Calculated properties

CuAl2-type NiTa2 was studied in r2SCAN meta-GGA, where its pressure shift rate of the highest-frequency vibrational mode equals 2.5 cm-1/GPa, its −d ln ω_max/d ln V equals 1.65, its minimum mode Grüneisen parameter for frequencies at or above 50 cm-1 equals 1.0 and its K0 equals 231 GPa.

Al3NiEr3Ge2 in No. 189 was studied in r2SCAN meta-GGA, where its pressure shift rate of the highest-frequency vibrational mode equals 5.0 cm-1/GPa, its −d ln ω_max/d ln V equals 1.41, its minimum mode Grüneisen parameter for frequencies at or above 50 cm-1 equals 1.3 and its K0 equals 98 GPa.

Within r2SCAN+rVV10, 4H-SnSe2 in P63mc is found to have a pressure shift rate of the highest-frequency vibrational mode of 1.8 cm-1/GPa, a −d ln ω_max/d ln V of 0.17, a minimum mode Grüneisen parameter for frequencies at or above 50 cm-1 of 0.13 and a K0 of 25 GPa.

Within r2SCAN meta-GGA, antiperovskite InTi3C is found to have a pressure shift rate of the highest-frequency vibrational mode of 6.7 cm-1/GPa, a −d ln ω_max/d ln V of 1.65, a minimum mode Grüneisen parameter for frequencies at or above 50 cm-1 of 1.15 and a K0 of 157 GPa.

Within r2SCAN meta-GGA, NdPd2Si2 in I4/mmm is found to have a pressure shift rate of the highest-frequency vibrational mode of 7.9 cm-1/GPa, a −d ln ω_max/d ln V of 2.66, a minimum mode Grüneisen parameter for frequencies at or above 50 cm-1 of 1.63 and a K0 of 134 GPa.

Bi2Mn2Ba2O in No. 194 was studied in r2SCAN+rVV10, where its pressure shift rate of the highest-frequency vibrational mode equals 5.8 cm-1/GPa, its −d ln ω_max/d ln V equals 0.41, its minimum mode Grüneisen parameter for frequencies at or above 50 cm-1 equals 0.41 and its K0 equals 44 GPa.

Within r2SCAN meta-GGA, Co7Nb6 μ phase is found to have a pressure shift rate of the highest-frequency vibrational mode of 3.2 cm-1/GPa, a −d ln ω_max/d ln V of 1.96, a minimum mode Grüneisen parameter for frequencies at or above 50 cm-1 of 1.1 and a K0 of 199 GPa.

Mn(H2PO4)2·2H2O in No. 14 was studied in r2SCAN+U+rVV10, where its pressure shift rate of the highest-frequency vibrational mode equals -38.1 cm-1/GPa, its −d ln ω_max/d ln V equals -0.48, its minimum mode Grüneisen parameter for frequencies at or above 50 cm-1 equals -1.16 and its K0 equals 43 GPa.

B2 NiGa in Pm-3m was studied in r2SCAN meta-GGA, where its pressure shift rate of the highest-frequency vibrational mode equals 3.0 cm-1/GPa, its −d ln ω_max/d ln V equals 2.47, its minimum mode Grüneisen parameter for frequencies at or above 50 cm-1 equals 2.47 and its K0 equals 177 GPa.

Within r2SCAN meta-GGA, GaTi4C2 in No. 63 is found to have a pressure shift rate of the highest-frequency vibrational mode of 3.9 cm-1/GPa, a −d ln ω_max/d ln V of 1.10, a minimum mode Grüneisen parameter for frequencies at or above 50 cm-1 of 0.9 and a K0 of 178 GPa.

Sr2DySbO6 in P21/c was studied in r2SCAN meta-GGA, where its pressure shift rate of the highest-frequency vibrational mode equals 6.5 cm-1/GPa, its −d ln ω_max/d ln V equals 1.28, its minimum mode Grüneisen parameter for frequencies at or above 50 cm-1 equals 0.4 and its K0 equals 148 GPa.

Within r2SCAN meta-GGA, Nb2C in Pnma is found to have a pressure shift rate of the highest-frequency vibrational mode of 3.3 cm-1/GPa, a −d ln ω_max/d ln V of 1.19, a minimum mode Grüneisen parameter for frequencies at or above 50 cm-1 of 0.99 and a K0 of 237 GPa.